Calculated properties

Within r2SCAN, cubic ordered Cd0.875Zn0.125Te (F-43m, #216) is found to have a hole polaron binding energy (Fröhlich model) of 15 meV and a binding energy Eb of the Frohlich electron polaron of 6 meV.
Within r2SCAN, clinopyroxene ZnSiO3 (C2/c) is found to have a hole polaron binding energy (Fröhlich model) of 359 meV and a binding energy Eb of the Frohlich electron polaron of 133 meV.
Within r2SCAN, ZnGa2O4 spinel is found to have a hole polaron binding energy (Fröhlich model) of 257 meV and a binding energy Eb of the Frohlich electron polaron of 87 meV.
monoclinic Ba5SrO6 (C2/m, #12) was studied in r2SCAN, where its hole polaron binding energy (Fröhlich model) equals 256 meV and its binding energy Eb of the Frohlich electron polaron equals 147 meV.
Ba(PF6)F (P-1) was studied in r2SCAN, where its hole polaron binding energy (Fröhlich model) equals 774 meV and its binding energy Eb of the Frohlich electron polaron equals 198 meV.